Calculated properties

Zr5PtZn4 (space group P4/mmm) by DFT-r2SCAN → average imaginary part of the interband relative permittivity (800–2500 nm) 35
ZrNiAl3 (space group Pnma) by DFT-r2SCAN → average imaginary part of the interband relative permittivity (800–2500 nm) 30
Y2GaSi2 (space group C2/m) by DFT-r2SCAN → average imaginary part of the interband relative permittivity (800–2500 nm) 31
La6SbAs3Se2 (space group C2/m) by r2SCAN+rVV10 → average imaginary part of the interband relative permittivity (800–2500 nm) 0.59
LuNi2B2C (space group I4/mmm) by DFT-r2SCAN → average imaginary part of the interband relative permittivity (800–2500 nm) 18
TaCr3Ga2C2 (space group P3m1) by DFT-r2SCAN → average imaginary part of the interband relative permittivity (800–2500 nm) 35
L10 TiGa by DFT-r2SCAN → average imaginary part of the interband relative permittivity (800–2500 nm) 20
Hf2Ga (space group P63/mmc) by DFT-r2SCAN → average imaginary part of the interband relative permittivity (800–2500 nm) 22
Ti4C2AsTe (space group P-6m2) by DFT-r2SCAN → average imaginary part of the interband relative permittivity (800–2500 nm) 33
ScNiGa3 (space group Pnma) by DFT-r2SCAN → average imaginary part of the interband relative permittivity (800–2500 nm) 36
SrCdBi2 (space group I4/mmm) by r2SCAN+rVV10 → average imaginary part of the interband relative permittivity (800–2500 nm) 6.3
CuAu6 (space group R-3m) by DFT-r2SCAN → average imaginary part of the interband relative permittivity (800–2500 nm) 3.6
Nb5Ru6Sn (space group Immm) by DFT-r2SCAN → average imaginary part of the interband relative permittivity (800–2500 nm) 40
Au7Ga3 (space group P63mc) by DFT-r2SCAN → average imaginary part of the interband relative permittivity (800–2500 nm) 50
Gd2Co2Hg (space group Cmmm) by DFT-r2SCAN → average imaginary part of the interband relative permittivity (800–2500 nm) 33
Ba2MgAu3Bi4 (space group P-4m2) by r2SCAN+rVV10 → average imaginary part of the interband relative permittivity (800–2500 nm) 17
La2PdSi3 (space group Imm2) by DFT-r2SCAN → average imaginary part of the interband relative permittivity (800–2500 nm) 25
LaIrIn4 (space group Pmma) by DFT-r2SCAN → average imaginary part of the interband relative permittivity (800–2500 nm) 34
DyIrSi3 (space group I4mm) by DFT-r2SCAN → average imaginary part of the interband relative permittivity (800–2500 nm) 27
Ba2GaAl4Si3 (space group P-4m2) by DFT-r2SCAN → average imaginary part of the interband relative permittivity (800–2500 nm) 24
SbP2 (space group C2/m) by r2SCAN+rVV10 → average imaginary part of the interband relative permittivity (800–2500 nm) 7.0
Hf3Co2Ir (space group P4/mmm) by DFT-r2SCAN → average imaginary part of the interband relative permittivity (800–2500 nm) 22
EuGa2Al2 (space group I4/mmm) by DFT-r2SCAN → average imaginary part of the interband relative permittivity (800–2500 nm) 32
Ra2LuPoO6 (space group Fm-3m) by DFT-r2SCAN → average imaginary part of the interband relative permittivity (800–2500 nm) 0.01
Pd6PtCu5 (space group P2/m) by DFT-r2SCAN → average imaginary part of the interband relative permittivity (800–2500 nm) 51
MgNiAu6 (space group P4/mmm) by DFT-r2SCAN → average imaginary part of the interband relative permittivity (800–2500 nm) 39
Mg3Pt5 (space group Pbam) by DFT-r2SCAN → average imaginary part of the interband relative permittivity (800–2500 nm) 50
SrCa2PdPt8 (space group R-3m) by DFT-r2SCAN → average imaginary part of the interband relative permittivity (800–2500 nm) 45
YPt5Ge2 (space group Immm) by DFT-r2SCAN → average imaginary part of the interband relative permittivity (800–2500 nm) 33
RuZn4 (space group I4/m) by DFT-r2SCAN → average imaginary part of the interband relative permittivity (800–2500 nm) 30
Zr2As3Se (space group P4mm) by DFT-r2SCAN → average imaginary part of the interband relative permittivity (800–2500 nm) 13
HfTa4B6 (space group Cmmm) by DFT-r2SCAN → average imaginary part of the interband relative permittivity (800–2500 nm) 40